Calculated properties

Compound; Space group; Case; Functional; Remark; Result
β-ZrNBr; -; vanadium substituting for zirconium, under the most favorable growth conditions for the defect; r2SCAN+rVV10 with HSE06 band edges; -; "formation energy with Fermi level at valence band top (charge 0) 1.62 eV; formation energy with Fermi level at valence band top (charge -1) 3.23 eV"
Ag2BeSiS4; #82; N(S) defect, under the most favorable growth conditions for the defect; r2SCAN with HSE06 band edges; further charges may be stable; "formation energy with Fermi level at valence band top (charge 0) 2.74 eV; formation energy with Fermi level at valence band top (charge -1) 3.36 eV"
Zr3O3N2; Cm; C on O's site, site 2a at 0.55 0 0.01, in the growth that favours it most; r2SCAN with HSE06 band edges; further charges may be stable; "formation energy with Fermi level at valence band top (charge +4) -1.87 eV; formation energy with Fermi level at valence band top (charge +3) -0.81 eV; formation energy with Fermi level at valence band top (charge +2) 0.33 eV; formation energy with Fermi level at valence band top (charge +1) 2.22 eV; formation energy with Fermi level at valence band top (charge 0) 4.54 eV; formation energy with Fermi level at valence band top (charge -1) 5.95 eV"
CuAlBr4; #112; Al(i) defect, at the chemical potentials of the host's decomposition phases; r2SCAN+rVV10 with HSE06 band edges; further charges may be stable; "formation energy with Fermi level at valence band top (charge +3) 1.87 eV; formation energy with Fermi level at valence band top (charge +2) 2.65 eV; formation energy with Fermi level at valence band top (charge +1) 3.27 eV; formation energy with Fermi level at valence band top (charge 0) 5.75 eV; formation energy with Fermi level at valence band top (charge -1) 9.05 eV"
LaSb5O12; #166; N(O) defect, Wyckoff site 18h, x = 0.13, y = 0.87, z = 0.72, growth conditions giving the lowest defect formation energy; r2SCAN with HSE06 band edges; -; "formation energy with Fermi level at valence band top (charge +3) 1.81 eV; formation energy with Fermi level at valence band top (charge +2) 2.42 eV; formation energy with Fermi level at valence band top (charge 0) 3.51 eV; formation energy with Fermi level at valence band top (charge -1) 5.60 eV"
feldspar-type SrGa2Si2O8; -; Cr(Ga) defect, Wyckoff site 8f, x = 0.13, y = 0.07, z = 0.88, optimal growth conditions for forming this defect; r2SCAN with HSE06 band edges; -; "formation energy with Fermi level at valence band top (charge +3) -3.06 eV; formation energy with Fermi level at valence band top (charge +2) -2.84 eV; formation energy with Fermi level at valence band top (charge +1) -1.72 eV; formation energy with Fermi level at valence band top (charge 0) 1.54 eV; formation energy with Fermi level at valence band top (charge -1) 6.18 eV; formation energy with Fermi level at valence band top (charge -2) 11.77 eV"
rock-salt BaS; -; N(S) defect, under the most favorable growth conditions for the defect; r2SCAN+rVV10 with HSE06 band edges; further charges may be stable; "formation energy with Fermi level at valence band top (charge +3) -0.30 eV; formation energy with Fermi level at valence band top (charge +2) -0.45 eV; formation energy with Fermi level at valence band top (charge +1) 0.56 eV; formation energy with Fermi level at valence band top (charge 0) 1.53 eV; formation energy with Fermi level at valence band top (charge -1) 3.62 eV"
CaTa2O(P4O13)(P2O7); #12; v(Ca) defect, under the most favorable growth conditions for the defect; r2SCAN with HSE06 band edges; further charges may be stable; "formation energy with Fermi level at valence band top (charge +4) 0.39 eV; formation energy with Fermi level at valence band top (charge +3) 0.54 eV; formation energy with Fermi level at valence band top (charge +1) 3.20 eV; formation energy with Fermi level at valence band top (charge 0) 4.68 eV; formation energy with Fermi level at valence band top (charge -1) 5.79 eV; formation energy with Fermi level at valence band top (charge -2) 8.52 eV"
Sr2CoTaO6; #225; Ti(Ta) defect, under the most favorable growth conditions for the defect; r2SCAN with HSE06 band edges; further charges may be stable; "formation energy with Fermi level at valence band top (charge 0) 1.65 eV; formation energy with Fermi level at valence band top (charge -1) 2.23 eV"
ordered Mg0.5Cd0.5Te; #31; Cd(i) defect, under the most favorable growth conditions for the defect; r2SCAN+rVV10 with HSE06 band edges; further charges may be stable; "formation energy with Fermi level at valence band top (charge +2) -0.57 eV; formation energy with Fermi level at valence band top (charge +1) 0.34 eV; formation energy with Fermi level at valence band top (charge 0) 1.68 eV"
MgSeO3; #62; v(Mg) defect, under the most favorable growth conditions for the defect; r2SCAN with HSE06 band edges; -; "formation energy with Fermi level at valence band top (charge +2) 2.83 eV; formation energy with Fermi level at valence band top (charge -1) 3.98 eV; formation energy with Fermi level at valence band top (charge -2) 5.75 eV"
molybdenite (MoS2); #194; Sc(Mo) defect, under the most favorable growth conditions for the defect; r2SCAN+rVV10 with HSE06 band edges; further charges may be stable; "formation energy with Fermi level at valence band top (charge +1) 3.31 eV; formation energy with Fermi level at valence band top (charge 0) 2.80 eV; formation energy with Fermi level at valence band top (charge -1) 2.97 eV; formation energy with Fermi level at valence band top (charge -2) 3.90 eV"
K2Zr(BO3)2; #166; Ba(K) defect, under the most favorable growth conditions for the defect; r2SCAN with HSE06 band edges; further charges may be stable; "formation energy with Fermi level at valence band top (charge +1) -3.38 eV; formation energy with Fermi level at valence band top (charge -1) 6.24 eV"
CuNbO3; #12; v(Cu) defect, 4g position, fractional coordinates 0, 0.15, 0, growth environment where the defect forms most readily; r2SCAN with HSE06 band edges; further charges may be stable; "formation energy with Fermi level at valence band top (charge 0) 0.90 eV; formation energy with Fermi level at valence band top (charge -1) 1.41 eV"
SrY2O4; #63; Cl(O) defect, 4c site (0, 0.45, 0.25), most favorable growth conditions for this defect; r2SCAN with HSE06 band edges; -; "formation energy with Fermi level at valence band top (charge +1) -2.20 eV; formation energy with Fermi level at valence band top (charge 0) 2.47 eV"
α-BeI2; #72; Te(I) defect, at the chemical potentials of the host's decomposition phases; r2SCAN+rVV10 with HSE06 band edges; -; "formation energy with Fermi level at valence band top (charge +1) 0.77 eV; formation energy with Fermi level at valence band top (charge 0) 1.50 eV; formation energy with Fermi level at valence band top (charge -1) 3.67 eV"
2H-WTe2; P63/mmc; N on Te's site, in the growth that favours it most; r2SCAN+rVV10 with HSE06 band edges; -; "formation energy with Fermi level at valence band top (charge 0) 1.55 eV; formation energy with Fermi level at valence band top (charge -1) 2.02 eV"
InO; #139; Cl(O) defect, under the most favorable growth conditions for the defect; r2SCAN with HSE06 band edges; -; "formation energy with Fermi level at valence band top (charge 0) 1.89 eV; formation energy with Fermi level at valence band top (charge -1) 3.65 eV"
CaGeO3 perovskite; Pnma; Sb on Ge's site, in the growth that favours it most; r2SCAN with HSE06 band edges; further charges may be stable; "formation energy with Fermi level at valence band top (charge +1) -2.56 eV; formation energy with Fermi level at valence band top (charge 0) 1.30 eV"
Bi2GeO5; #36; H(i) defect, under the most favorable growth conditions for the defect; r2SCAN with HSE06 band edges; -; "formation energy with Fermi level at valence band top (charge +1) -1.54 eV; formation energy with Fermi level at valence band top (charge -1) 4.52 eV"
C8H6Cl2O4; #62; v(O) defect, position 8d, fractional coordinates 0.1, 0.1, 0.12, host decomposition products as chemical reservoirs; r2SCAN+rVV10 with HSE06 band edges; Its formation energy is below zero at every Fermi level, so either the crystal takes up this defect in bulk, or a competing phase that would limit it isn't listed; formation energy with Fermi level at valence band top (charge 0) -0.79 eV
ZnPt3O6; #65; F(O) defect, 4j site, fractional coordinates 0, 0.15, 0.5, in equilibrium with the competing phases the host would decompose into; r2SCAN with HSE06 band edges; further charges may be stable; "formation energy with Fermi level at valence band top (charge +1) 1.25 eV; formation energy with Fermi level at valence band top (charge 0) 1.82 eV"
SbSe2; #12; H(i) defect, under the most favorable growth conditions for the defect; r2SCAN+rVV10 with HSE06 band edges; -; "formation energy with Fermi level at valence band top (charge +1) 0.64 eV; formation energy with Fermi level at valence band top (charge -1) 1.75 eV"
1T-HfS2; P-3m1; V on Hf's site, in the growth that favours it most; r2SCAN+rVV10 with HSE06 band edges; -; "formation energy with Fermi level at valence band top (charge +1) 0.54 eV; formation energy with Fermi level at valence band top (charge -1) 1.52 eV; formation energy with Fermi level at valence band top (charge -2) 3.04 eV"
Cd4TeSeS2; #121; F(S) defect, under the most favorable growth conditions for the defect; r2SCAN+rVV10 with HSE06 band edges; further charges may be stable; "formation energy with Fermi level at valence band top (charge +1) -0.18 eV; formation energy with Fermi level at valence band top (charge -1) 2.80 eV"
Ge(SeO3)2; P21/c; As on Ge's site, in the growth that favours it most; r2SCAN with HSE06 band edges; -; "formation energy with Fermi level at valence band top (charge +1) -2.58 eV; formation energy with Fermi level at valence band top (charge 0) 1.26 eV; formation energy with Fermi level at valence band top (charge -1) 4.68 eV"
LiNbO3-type ZnSnO3; -; v(O) defect, under the most favorable growth conditions for the defect; r2SCAN with HSE06 band edges; -; "formation energy with Fermi level at valence band top (charge +2) -3.50 eV; formation energy with Fermi level at valence band top (charge 0) 1.53 eV"
PbSnTe2; R3m; In on Sn's site, in the growth that favours it most; r2SCAN+rVV10 with HSE06 band edges; -; "formation energy with Fermi level at valence band top (charge +1) -0.07 eV; formation energy with Fermi level at valence band top (charge -1) 0.48 eV"
Rb3AuGe4; #59; As(Ge) defect, 4f (0.55, 0.25, 0.56), growth limit minimizing the defect's ΔHf; r2SCAN with HSE06 band edges; further charges may be stable; formation energy with Fermi level at valence band top (charge +1) -0.26 eV
BeCN2; #119; O(N) defect, at the chemical potentials of the host's decomposition phases; r2SCAN with HSE06 band edges; -; "formation energy with Fermi level at valence band top (charge +1) 1.01 eV; formation energy with Fermi level at valence band top (charge 0) 3.54 eV; formation energy with Fermi level at valence band top (charge -1) 5.44 eV; formation energy with Fermi level at valence band top (charge -2) 9.90 eV; formation energy with Fermi level at valence band top (charge -3) 14.85 eV"
BiSnSbO6; #149; v(Sn) defect, under the most favorable growth conditions for the defect; r2SCAN with HSE06 band edges; further charges may be stable; "formation energy with Fermi level at valence band top (charge +1) 6.08 eV; formation energy with Fermi level at valence band top (charge 0) 6.73 eV; formation energy with Fermi level at valence band top (charge -1) 7.24 eV; formation energy with Fermi level at valence band top (charge -2) 8.18 eV; formation energy with Fermi level at valence band top (charge -4) 10.20 eV"
Ag2In2Te3S; #5; v(S) defect, under the most favorable growth conditions for the defect; r2SCAN+rVV10 with HSE06 band edges; -; "formation energy with Fermi level at valence band top (charge +2) 1.19 eV; formation energy with Fermi level at valence band top (charge 0) 1.09 eV; formation energy with Fermi level at valence band top (charge -1) 2.10 eV; formation energy with Fermi level at valence band top (charge -2) 3.34 eV"